Simulation summary

Q: What does PET-OMat-S (machine-learned potential) give for B3V2 (Cmcm) (under uniaxial strain of +1% in the [100] direction)?
A: The lowest optical phonon at the zone centre (negative if imaginary) is 183.7 cm⁻¹.

Q: What does r2SCAN+rVV10 give for Cl6Li2U (P-31c)?
A: The site moments (U) is 1.88 μB.